According to r²SCAN, VRh2Zn in No. 47 has a states at the Fermi level of 0.45 per eV per atom.
At the r²SCAN level, SrNiCu in No. 187 shows a states at the Fermi level of 0.51 per eV per atom.
At the r²SCAN level, Zr6AlSb2 in No. 189 shows a states at the Fermi level of 0.30 per eV per atom.
According to r²SCAN, ZnRhSnS4 in Imma has a states at the Fermi level of 0.28 per eV per atom.
According to r²SCAN, ZrNi2Pd in P4/mmm has a states at the Fermi level of 0.36 per eV per atom.
At the r²SCAN level, La2Pd4GeP3 in P4mm shows a states at the Fermi level of 0.35 per eV per atom.
At the r²SCAN level, Sc8CP3Te4 in No. 166 shows a states at the Fermi level of 0.41 per eV per atom.
According to r²SCAN, Mg3Rh3Ge in R-3m has a states at the Fermi level of 0.16 per eV per atom.
At the r²SCAN level, Ag4Au3Ga2 in No. 12 shows a states at the Fermi level of 0.25 per eV per atom.
At the r²SCAN level, Zr2TaRu5B2 in P4/mbm shows a states at the Fermi level of 0.26 per eV per atom.
According to r²SCAN, Nb2Ni2Sn in No. 65 has a states at the Fermi level of 0.58 per eV per atom.
According to r2SCAN+rVV10, SrBiSb in P21/m has a states at the Fermi level of 0.16 per eV per atom.
At the r2SCAN+rVV10 level, Y8P3Te4Se in R-3m shows a states at the Fermi level of 0.32 per eV per atom.
At the r²SCAN level, GaZrSe in No. 139 shows a states at the Fermi level of 0.40 per eV per atom.
According to r²SCAN, Ni9Ge4B2 in I-42m has a states at the Fermi level of 0.37 per eV per atom.
According to r²SCAN, Y4Si3 in No. 220 has a states at the Fermi level of 0.066 per eV per atom.
At the r2SCAN+U+rVV10 level, MnIBr2 in No. 8 shows a states at the Fermi level of 0.55 per eV per atom.
According to r²SCAN, La3Cu3Ga in No. 63 has a states at the Fermi level of 0.83 per eV per atom.
At the r²SCAN level, LaY3Pd4 in Pm shows a states at the Fermi level of 0.66 per eV per atom.
At the r²SCAN level, HfTi2Ni3PdAs4 in No. 6 shows a states at the Fermi level of 0.21 per eV per atom.
At the r²SCAN level, Sc4GaC2S in No. 187 shows a states at the Fermi level of 0.33 per eV per atom.
At the r²SCAN level, Co3Sn2S2 in No. 166 shows a states at the Fermi level of 0.25 per eV per atom.
At the r2SCAN+rVV10 level, AgVTe4 in No. 12 shows a states at the Fermi level of 0.21 per eV per atom.
According to r²SCAN, Ni4Rh2Cu3 in C2/m has a states at the Fermi level of 0.93 per eV per atom.
At the r²SCAN level, LiNiPa2S5 in No. 36 shows a states at the Fermi level of 0.47 per eV per atom.
According to r²SCAN, YbPdTl in No. 189 has a states at the Fermi level of 0.82 per eV per atom.
According to r²SCAN, AgRu(PO4)2 in C2/m has a states at the Fermi level of 0.10 per eV per atom.
At the r²SCAN level, Mg2ZrPd8 in C2/m shows a states at the Fermi level of 0.51 per eV per atom.
At the r²SCAN level, Y2In in No. 189 shows a states at the Fermi level of 0.63 per eV per atom.
At the r²SCAN level, EuPd3 in No. 221 shows a states at the Fermi level of 1.51 per eV per atom.
At the r²SCAN level, FeRh4Ga3 in No. 123 shows a states at the Fermi level of 0.28 per eV per atom.
According to r²SCAN, Ag2Pt2O7 in No. 227 has a states at the Fermi level of 0.28 per eV per atom.